First-principles data

crystal	symmetry	case	method	remark	result
D022 vanadium trialuminide	No. 139	p-type transport	r²SCAN with spin–orbit coupling	The undoped crystal's own electrons and holes change the coefficient by 10 μV/K or more up to 10²¹ per cm³ at 300 K, up to 10²¹ at 600 K and up to 10²¹ at 900 K, and the second set's often at heavier doping and lower temperature too. Those values hang on the overlap, and on giving electrons and holes the same relaxation time. HSE06 gives these bands no gap	peak τ-scaled power factor σS²/τ at 300 K 8.8 ×10¹⁰ W/(m K² s); peak τ-scaled power factor σS²/τ at 600 K 13 ×10¹⁰ W/(m K² s); peak τ-scaled power factor σS²/τ at 900 K 16 ×10¹⁰ W/(m K² s)
AsGaCl6	R-3	-	r2SCAN	-	conduction-band effective mass 0.93 mₑ
WNiP8	No. 163	-	r2SCAN	-	electric field gradient (EFG) V_zz at tungsten nuclei 3.28 ×10²¹ V/m²; tungsten electric field gradient (EFG) asymmetry parameter 0.00; electric field gradient (EFG) V_zz at nickel nuclei -0.31 ×10²¹ V/m²; nickel electric field gradient (EFG) asymmetry parameter 0.00; Ni quadrupolar coupling constant C_Q (absolute value) 1.21 MHz; highest-frequency Ni NQR line 0.603 MHz
CsKTl2Se4	No. 97	ordered, space group I422, 33% unlike pairs	r2SCAN	-	average volume per atom 32.3 Å³ per atom
YSc6S8	No. 225	-	r2SCAN	-	small-sphere absorption in water over the 400–700 nm range 22 μm²/μm³; small-sphere absorption in water over the 700–1350 nm range 23 μm²/μm³
SrAl2Sb2	R-3m	-	r²SCAN+rVV10	-	calculated minimum vertical gap between the valence and conduction bands 0.84 eV; calculated SOC-corrected band gap 0.07 eV
Cu2O(110) covered by BaPbO3(001)	-	-	r²SCAN+rVV10	-	W_sep 1.58 J/m2; shortest nearest-neighbour distance across the interface 1.83 Å
CrSn	P213	-	PBEsol+DMFT	not the ground state	largest persistent d-electron local moment in the paramagnet 2.522 Bohr magnetons; largest instantaneous d-shell moment m_inst 3.097 Bohr magnetons
Cs2UO2Br4 (cesium uranyl bromide)	No. 14	-	r²SCAN+rVV10	-	shear modulus 6.1 GPa; Young's modulus of elasticity 16.1 GPa; Poisson ratio (ν) 0.32; ρ 4.82 g cm⁻³; modulus of hydrostatic compression 14.9 GPa; universal anisotropic index 0.64
Cd2GeSe4	I-42m	-	r²SCAN+rVV10 shifted to the HSE06 gap	-	calculated absorption onset energy minus bandgap 0.05 eV; direct optical absorption onset E_onset at 10 μm⁻¹ 3.10 eV; direct absorption coefficient at 589 nm 0.00 per μm; ideal solar conversion efficiency of a 0.5 micron thick PV cell without phonon-assisted absorption 13.9 %
SrMgAgAu2	No. 119	-	r2SCAN	-	plasma frequency 5.31 eV; root-mean-square Fermi velocity 8.25 ×10⁵ m/s; ρ_0 × λ 15.6 ×10⁻¹⁶ Ω m²; minimum plasma frequency 4.99 eV; largest principal plasma frequency 5.89 eV; product of bulk resistivity and mean free path (ρ_0λ) along the optimal axis 13.8 ×10⁻¹⁶ Ω m²
CsRbAgCuTe2	No. 156	1/1 superlattice	TASK	-	conduction-band effective mass 0.16 mₑ
PdSi3P2	No. 1	-	r2SCAN	signs depend on the cell's orientation	piezoelectric strain tensor component d11 0.3 pC/N; piezoelectric strain tensor component d12 0.1 pC/N; piezoelectric strain tensor component d13 -0.2 pC/N; piezoelectric strain tensor component d14 -1.2 pC/N; piezoelectric strain tensor component d15 0.5 pC/N; piezoelectric strain tensor component d16 -2.2 pC/N
Ag2GeS3	No. 36	sulfur on the germanium site (S_Ge), at the chemical potential limit most favorable to the defect	r²SCAN with HSE06 band edges	further charges may be stable	formation energy in the +1 charge state with the Fermi level at the valence band maximum 1.32 eV; formation energy in the 0 charge state with the Fermi level at the valence band maximum 1.15 eV; formation energy in the -1 charge state with the Fermi level at the valence band maximum 2.21 eV; formation energy in the -2 charge state with the Fermi level at the valence band maximum 3.79 eV
BaCaOSe	No. 186	-	r2SCAN	-	lowest zone-centre optic mode frequency (negative when imaginary) 50.12 cm^-1; mean high-frequency relative permittivity 3.865; n_∞ (orientational average) 1.966; birefringence (n_e − n_o) -0.011
YAu7Zn5	No. 44	-	r2SCAN	-	mean Bader charge on yttrium atoms 1.89 e; mean Bader charge on gold atoms -0.60 e; mean Bader charge on zinc atoms 0.46 e
OsRu deposited on a-HfO2	-	-	r²SCAN with HSE06 band edges	a learned potential made the glass; doubtful	hole injection barrier 3.439 eV
Mg5ZnO6	No. 187	pressurized to 2 GPa	HSE06+BSE	-	E_b (lowest direct exciton) 0.615 eV; first bright exciton energy E_X 4.070 eV; refractive index at 589 nm including excitonic effects 1.814
Mg2SeTe	P3m1	-	r2SCAN	-	average volume per atom 29.8 Å³ per atom
ZnGa3	No. 65	-	r2SCAN	-	C11 73.0 GPa; C12 58.1 GPa; C13 62.4 GPa; C22 71.4 GPa; C23 57.2 GPa; C33 76.0 GPa
Ti3Ir2Zn3	No. 189	-	r2SCAN	-	formation energy from the elements -0.56 eV atom⁻¹
LaBiSb	Cmcm	-	r²SCAN+rVV10	-	L* (CIELAB colour) 76; CIELAB red-green coordinate a* -1; b* value -1; C* 2
Y3P2Se	No. 71	-	r2SCAN	-	L* (CIELAB colour) 58; CIELAB red-green coordinate a* 0.00; b* value -6; C* 6
ZrO2	P42/nmc	Be on Zr's site	r²SCAN with HSE06 band edges	further charges may be stable	(0/-2) charge transition level above the VBM 1.54 eV; (0/-2) charge transition level below the CBM 4.17 eV
Tl3CeU2Se6	No. 12	-	r²SCAN+rVV10	-	energy above the convex hull 9 meV/atom; cohesive energy (E_coh) 4.62 eV atom⁻¹; ρ 7.74 g cm⁻³; formation energy with SOC -1.267 eV atom⁻¹
C8H22I6N2	No. 2	-	r2SCAN	-	r2SCAN gap without SOC 1.64 eV
ordered Si0.375Ge0.625O2	No. 1	-	PBEsol	-	average volume per atom 12.6 Å³ per atom
La2NiGa3	No. 69	-	r2SCAN	-	(ρλ)_max (worst transport axis) 19.5 ×10⁻¹⁶ Ω m²
C12H8CdN4O2	No. 14	-	r²SCAN+rVV10	-	incompressibility 18 GPa
CsZn2GaSe4	No. 23	-	LDA	-	average volume per atom 28.1 Å³ per atom
HfPtSn	F-43m	-	r2SCAN	-	optical permittivity ε_opt 14.7; lattice contribution to the permittivity ε_latt 3.99; optical index n 3.83; birefringence 0.000; sub-bandgap reflectance 0.344; optical polarizability 12.5 Å³ per formula unit
SrLaMgIn	No. 216	-	r2SCAN	metallic, and in good metals electrons carry most of the heat	carrier thermal conductivity LσT at 300 K calculated with PBEsol 14 W/(m K); B/G 1.66; v_l 3.68 km s⁻¹; shear wave velocity 2.13 km s⁻¹; mean sound velocity v_m 2.36 km s⁻¹; T_D 220 K; minimum lattice thermal conductivity 0.43 W/(m K)